When TiMnCoSn (space group F4̄3m) ((001) biaxial strain, ε = -1.5%) is calculated with PBEsol, the lowest optical phonon at the zone centre (negative if imaginary) is 216.8 cm⁻¹.
When Y₄PdPt₃ (space group Pm) is calculated with r2SCAN, the volume is 22 Å³/atom.